Y4Rh2Ga (space group R-3m)
functional: r²SCAN
width of the photon-energy range with hyperbolic dispersion: 0.00 eV
mean imaginary part of the interband dielectric function from 800 to 2500 nm: 34

ZrCo2B2 (space group I4/mmm)
functional: r²SCAN
width of the photon-energy range with hyperbolic dispersion: 0.00 eV
mean imaginary part of the interband dielectric function from 800 to 2500 nm: 17

Sr2IrSi (space group Amm2)
functional: r²SCAN
width of the photon-energy range with hyperbolic dispersion: 0.10 eV
mean imaginary part of the interband dielectric function from 800 to 2500 nm: 18

Sr2Pt4Zn3In (space group P-4m2)
functional: r²SCAN
width of the photon-energy range with hyperbolic dispersion: 0.00 eV
mean imaginary part of the interband dielectric function from 800 to 2500 nm: 39

diiron silicide (space group Cmcm)
functional: r²SCAN
width of the photon-energy range with hyperbolic dispersion: 0.00 eV
mean imaginary part of the interband dielectric function from 800 to 2500 nm: 28

Sc2HfTaC4 (space group P2/m)
functional: r²SCAN
width of the photon-energy range with hyperbolic dispersion: 0.00 eV
mean imaginary part of the interband dielectric function from 800 to 2500 nm: 26

Mg3In4 (space group I4/mmm)
functional: r²SCAN
width of the photon-energy range with hyperbolic dispersion: 0.00 eV
mean imaginary part of the interband dielectric function from 800 to 2500 nm: 67

MgCu (space group R-3m)
functional: r²SCAN
width of the photon-energy range with hyperbolic dispersion: 0.00 eV
mean imaginary part of the interband dielectric function from 800 to 2500 nm: 23

SrMg4In (space group Pmma)
functional: r²SCAN
width of the photon-energy range with hyperbolic dispersion: 0.00 eV
mean imaginary part of the interband dielectric function from 800 to 2500 nm: 38

ScPtAl4 (space group Cmcm)
functional: r²SCAN
width of the photon-energy range with hyperbolic dispersion: 0.00 eV
mean imaginary part of the interband dielectric function from 800 to 2500 nm: 38

MnCo3 (space group I4/mmm)
functional: r²SCAN
width of the photon-energy range with hyperbolic dispersion: 0.00 eV
mean imaginary part of the interband dielectric function from 800 to 2500 nm: 42

Y2Au6Si3 (space group P-62m)
functional: r²SCAN
width of the photon-energy range with hyperbolic dispersion: 0.00 eV
mean imaginary part of the interband dielectric function from 800 to 2500 nm: 44

Ca2Ag4InGa3 (space group P-4m2)
functional: r²SCAN
width of the photon-energy range with hyperbolic dispersion: 0.00 eV
mean imaginary part of the interband dielectric function from 800 to 2500 nm: 30

SrPd2As2 (space group I4/mmm)
functional: r²SCAN
width of the photon-energy range with hyperbolic dispersion: 0.00 eV
mean imaginary part of the interband dielectric function from 800 to 2500 nm: 26

Ba10Sb4O3 (space group I4/mmm)
functional: r2SCAN+rVV10
width of the photon-energy range with hyperbolic dispersion: 0.00 eV
mean imaginary part of the interband dielectric function from 800 to 2500 nm: 5.9

Mg7Ga5Sn (space group Imm2)
functional: r²SCAN
width of the photon-energy range with hyperbolic dispersion: 0.00 eV
mean imaginary part of the interband dielectric function from 800 to 2500 nm: 92

WMoB2 (space group Amm2)
functional: r²SCAN
width of the photon-energy range with hyperbolic dispersion: 0.00 eV
mean imaginary part of the interband dielectric function from 800 to 2500 nm: 34

Sn3Bi2Sb6 (space group R-3m)
functional: r2SCAN+rVV10
width of the photon-energy range with hyperbolic dispersion: 0.00 eV
mean imaginary part of the interband dielectric function from 800 to 2500 nm: 110

YCo4B (space group P6/mmm)
functional: r²SCAN
width of the photon-energy range with hyperbolic dispersion: 0.00 eV
mean imaginary part of the interband dielectric function from 800 to 2500 nm: 46

Pt3Sn4 (space group C2/m)
functional: r²SCAN
width of the photon-energy range with hyperbolic dispersion: 0.00 eV
mean imaginary part of the interband dielectric function from 800 to 2500 nm: 33

Ca3Ni6SiB2 (space group R-3m)
functional: r²SCAN
width of the photon-energy range with hyperbolic dispersion: 0.00 eV
mean imaginary part of the interband dielectric function from 800 to 2500 nm: 40

Mg6Pd5In (space group Immm)
functional: r²SCAN
width of the photon-energy range with hyperbolic dispersion: 0.00 eV
mean imaginary part of the interband dielectric function from 800 to 2500 nm: 25

La3YAu4 (space group P4/mmm)
functional: r²SCAN
width of the photon-energy range with hyperbolic dispersion: 0.00 eV
mean imaginary part of the interband dielectric function from 800 to 2500 nm: 27

ZrPd5Al (space group P4/mmm)
functional: r²SCAN
width of the photon-energy range with hyperbolic dispersion: 0.00 eV
mean imaginary part of the interband dielectric function from 800 to 2500 nm: 7.8

Nb6PtGa (space group I4/mmm)
functional: r²SCAN
width of the photon-energy range with hyperbolic dispersion: 0.00 eV
mean imaginary part of the interband dielectric function from 800 to 2500 nm: 59

Ga2Ti5N3 (space group R-3m)
functional: r²SCAN
width of the photon-energy range with hyperbolic dispersion: 0.00 eV
mean imaginary part of the interband dielectric function from 800 to 2500 nm: 40